1. Ca6Si2O (P2_1/c, #14): r²SCAN cell volume (Z = 2) 447.7 Å³
2. MnSc2Se4 (Fd-3m): r²SCAN+rVV10 cell volume (Z = 8) 1357 Å³
3. IrBaSO (P2_1/m, #11): r²SCAN cell volume 166.3 Å³, number of atoms in the cell 8, volume per atom 20.78 Å³
4. Cu5In4Co (P3m1, #156): SOGGA cell volume (10 atoms) 162.0 Å³